Calculated properties

Al4CdPdY2 (Amm2) / PET-OMat-S (machine-learned potential) / min. optical phonon freq. at Γ (imag. as negative): 51.67 1/cm
CrRu4Ga3 (I4/mmm) / DFT (r2SCAN) / magnetization M: 0.17 μB per atom
InZnKAs2 (Pnma), (100) slab / r2SCAN+rVV10 / VBM depth below vacuum: 3.38 eV
ZnPtZr (Cmcm) / DFT (r2SCAN) / formation energy per atom: -0.92 eV/atom
AlPt4Sr2Si3 (P-4m2) / DFT (r2SCAN) / width of the energy range where the principal components of Re ε differ in sign: 0.00 eV / interband ε2 averaged over 800–2500 nm: 41
GaSc2F9 (P-3m1) / DFT (r2SCAN) / volume per atom: 15.3 Å³ per atom
Cu2Mg2Ba3P4 (P-3m1) / DFT (r2SCAN) / VB1–VB2 splitting: 0.00 eV
Nb2Fe6B (I4/mmm) / DFT (r2SCAN) / computed electronic band gap: 0.00 eV